With r2SCAN meta-GGA, we obtain for Cr4GaCuSe8 in F-43m, #216 (T = 300 K) a frequency below which phonons contribute 50% of κL in 100 nm grains of 63 cm-1 and a frequency below which phonons contribute 90% of κL in 100 nm grains of 127 cm-1.
Calculations on orthorhombic perovskite calcium manganate (T = 600 K) with r2SCAN+U yield a frequency below which phonons contribute 50% of κL in 100 nm grains of 109 cm-1 and a frequency below which phonons contribute 90% of κL in 100 nm grains of 352 cm-1.
With r2SCAN+rVV10, we obtain for ZnMgSe2 in Pmn21, #31 (T = 600 K) a frequency below which phonons contribute 50% of κL in 100 nm grains of 56 cm-1 and a frequency below which phonons contribute 90% of κL in 100 nm grains of 110 cm-1.
Calculations on Al3K4Si3O12Cl sodalite (T = 600 K) with r2SCAN meta-GGA yield a frequency below which phonons contribute 50% of κL in 100 nm grains of 69 cm-1 and a frequency below which phonons contribute 90% of κL in 100 nm grains of 484 cm-1.
With r2SCAN meta-GGA, we obtain for RhPSe in P213, #198 (T = 300 K) a frequency below which phonons contribute 50% of κL in 100 nm grains of 110 cm-1 and a frequency below which phonons contribute 90% of κL in 100 nm grains of 174 cm-1.
With r2SCAN+U, we obtain for Nb6Mn3O11 in P-3m1, #164 (T = 300 K) a frequency below which phonons contribute 50% of κL in 100 nm grains of 87 cm-1 and a frequency below which phonons contribute 90% of κL in 100 nm grains of 244 cm-1.
Calculations on rankinite (tricalcium disilicate) (T = 300 K) with r2SCAN meta-GGA yield a frequency below which phonons contribute 50% of κL in 100 nm grains of 71 cm-1 and a frequency below which phonons contribute 90% of κL in 100 nm grains of 275 cm-1.
Calculations on MoVGa2O6 in C2/c, #15 (T = 600 K) with r2SCAN+U yield a frequency below which phonons contribute 50% of κL in 100 nm grains of 79 cm-1 and a frequency below which phonons contribute 90% of κL in 100 nm grains of 244 cm-1.
Calculations on CuSr2Te2F2 in P-4m2, #115 (T = 300 K) with r2SCAN meta-GGA yield a frequency below which phonons contribute 50% of κL in 100 nm grains of 49 cm-1 and a frequency below which phonons contribute 90% of κL in 100 nm grains of 153 cm-1.
With r2SCAN+U, we obtain for NbFe2Ba3O9 in P-3m1, #164 (T = 300 K) a frequency below which phonons contribute 50% of κL in 100 nm grains of 89 cm-1 and a frequency below which phonons contribute 90% of κL in 100 nm grains of 294 cm-1.
Calculations on Mn2AlCr3Se8 in R-3m (at 300 K) with r2SCAN meta-GGA yield a frequency below which phonons contribute 50% of κL in 100 nm grains of 62 cm-1 and a frequency below which phonons contribute 90% of κL in 100 nm grains of 137 cm-1.
With r2SCAN meta-GGA, we obtain for strontium aluminosilicate in P-3c1, #165 (T = 300 K) a frequency below which phonons contribute 50% of κL in 100 nm grains of 115 cm-1 and a frequency below which phonons contribute 90% of κL in 100 nm grains of 350 cm-1.
Calculations on Zn7CaO8 in P3m1, #156 (T = 300 K) with r2SCAN meta-GGA yield a frequency below which phonons contribute 50% of κL in 100 nm grains of 96 cm-1 and a frequency below which phonons contribute 90% of κL in 100 nm grains of 175 cm-1.
With r2SCAN+rVV10, we obtain for GaInMnS4 in R3m, #160 (T = 600 K) a frequency below which phonons contribute 50% of κL in 100 nm grains of 62 cm-1 and a frequency below which phonons contribute 90% of κL in 100 nm grains of 120 cm-1.
Calculations on Ni2V2O7 in P21/c (at 600 K) with r2SCAN+U yield a frequency below which phonons contribute 50% of κL in 100 nm grains of 74 cm-1 and a frequency below which phonons contribute 90% of κL in 100 nm grains of 152 cm-1.
With r2SCAN meta-GGA, we obtain for WMgGdNaO6 in P21, #4 (T = 600 K) a frequency below which phonons contribute 50% of κL in 100 nm grains of 60 cm-1 and a frequency below which phonons contribute 90% of κL in 100 nm grains of 267 cm-1.